| compound | space group | method | result |
|---|---|---|---|
| orthorhombic FeNi₅Pd | Imm2, #44 | SevenNet-0 (machine-learned potential) | unit-cell volume 161.6 Å³; number of atoms in the cell 14; volume per atom 11.54 Å³ |
| monoclinic Ce₂NdTb₃N₆ | C2/m, #12 | r²SCAN | unit-cell volume 377.3 Å³; number of formula units Z 2 |
| tetragonal Al₃SbAs₂ | I-4m2, #119 | PBEsol | unit-cell volume 299.4 Å³; number of atoms in the cell 12 |
| trigonal barium orthothiophosphate (Ba₃P₂S₈) | P-3m1, #164 | PBEsol+D3(BJ) | unit-cell volume (13 atoms) 308.7 Å³ |
| tetragonal PdNiSb₄ | P4/mmm, #123 | PBEsol | unit-cell volume (6 atoms) 133.0 Å³ |
| Ta3MoTc3 | Cmmm | r²SCAN | unit-cell volume (Z = 4) 445.2 Å³ |
| tetragonal sodium hexafluorohafnate (Na₂HfF₆) | P4₂/mnm, #136 | r²SCAN | unit-cell volume (18 atoms) 260.6 Å³; volume per atom 14.48 Å³ |
| tetragonal CuZn₂AlS₄ | I-4, #82 | PBE | unit-cell volume (Z = 2) 311.4 Å³; volume per atom 19.46 Å³ |
| elpasolite dipotassium sodium hexafluoroaluminate | - | PBE0 | unit-cell volume 544.0 Å³; number of formula units Z 4 |
| monoclinic Sc₃AlN₄ | C2/m, #12 | PET-OMAD-S (machine-learned potential) | unit-cell volume 167.5 Å³; number of formula units Z 2 |
| monoclinic PtB₂S₂ | P2₁/c, #14 | r²SCAN | unit-cell volume (10 atoms) 127.8 Å³; volume per atom 12.78 Å³ |
| tetragonal TiAl₂Ru₃ | P4/mmm, #123 | PBEsol | unit-cell volume 81.04 Å³; number of formula units Z 1; volume per atom 13.51 Å³ |